Computed values

| crystal | space group | functional | result |
|---|---|---|---|
| Al12Co7 | P-1, #2 | r²SCAN | elastic modulus c11 275 GPa; elastic modulus c12 82.4 GPa; elastic modulus c13 90.0 GPa; elastic modulus c22 303 GPa; elastic modulus c23 87.7 GPa; elastic modulus c33 270 GPa |
| SnBe2SiAs4 | I-4, #82 | r²SCAN-L | cell volume per atom 20.6 Å3/atom |